Al₆MoTi [P4/mmm] / DFT (r2SCAN) / heat of formation -0.40 eV/atom
NbLi₇O₆ [R3] / DFT (r2SCAN) / constant-volume temperature coefficient of the bandgap at 300 K -0.77 meV/K / zero-point vibrational correction to the bandgap without lattice expansion -860 meV / vibrational correction to the static bandgap at 300 K without lattice expansion -970 meV
cubic PbF₂(111) deposited on rhombohedral Sb₂Te₂Se(0001), coincidence cell 2 / r²SCAN+rVV10 with HSE06 band edges / VBM of the film relative to the substrate -2.57 eV / CBM of the film relative to the substrate 2.66 eV
SbAs₂P [Pm] / r²SCAN+rVV10 / vibrational free energy F_vib at T = 50 K 30 meV atom⁻¹ / vibrational free energy F_vib at T = 100 K 24 meV atom⁻¹ / vibrational free energy F_vib at T = 200 K 2 meV atom⁻¹ / vibrational free energy F_vib at T = 298 K -31 meV atom⁻¹ / vibrational free energy F_vib at T = 600 K -175 meV atom⁻¹ / vibrational free energy F_vib at T = 1000 K -425 meV atom⁻¹
ordered BaTe₀.₂S₀.₈ [C2/m], at 600 kelvin / r²SCAN+rVV10 / median mean free path of heat carriers 24 nm / median group velocity of heat-carrying phonons 1.9 km s⁻¹ / κ-weighted median phonon relaxation time 11 ps
YScCr2O8 [F222] / r²SCAN+U / 4d orbital population per Y atom (occupied states) 1.1 / DOS-weighted average of E − E_VBM over occupied Y 4d states -4.69 eV / 3d orbital population per Sc atom (occupied states) 1.1 / DOS-weighted average of E − E_VBM over occupied Sc 3d states -4.54 eV / 3d orbital population per Cr atom (occupied states) 3.9 / DOS-weighted average of E − E_VBM over occupied Cr 3d states -5.00 eV
In₀.₅₆₂₅Al₀.₃₁₂₅Ga₀.₁₂₅P/InAlAs (In fraction 0.125) on GaAs(001) / HSE06 + spin-orbit coupling / CBM of the second layer relative to the first layer -0.144 eV / VBM of the first layer relative to the second layer -0.202 eV / calculated bandgap of the first layer 2.215 eV / calculated bandgap of the second layer 1.869 eV
VZn₂O₄ [Imma] / r²SCAN+U / energy above the hull (EAH) 20 meV atom⁻¹ / ρ_calc 5.52 g cm⁻³ [measured: VZn2O4 (Fd-3m): density = 5.2 g/cm³]
GaMnV₆(110) surface [Pm3̄], top layer half a plane of V, then 2 V and MnGa / DFT (r2SCAN) / average surface stress (f_xx + f_yy)/2 (positive in tension) 0.2 N/m
Mo₂Be₂BN₅ [R3m] / DFT (r2SCAN) / ρ_calc 5.88 g cm⁻³ / signed distance to the hull of all other phases (positive above) 83 meV atom⁻¹ / cohesive energy of the solid 5.82 eV/atom
TlH₂AsO₄ [Fdd2] / r²SCAN shifted to the HSE06 gap / direct absorption onset at α = 1 μm⁻¹ 5.51 eV / calculated energy difference ΔE (absorption onset minus band gap) 0.09 eV / direct absorption onset at α = 10 μm⁻¹ 5.51 eV / α_dir(589 nm) 0.00 per μm / maximum theoretical PV efficiency for a 0.5-micrometer-thick absorber (direct absorption only) 0.0 %
Zn3SSe2 [Cc], (010) surface, 5.9 Å film / DFT (r2SCAN) / surface ionization potential 5.96 eV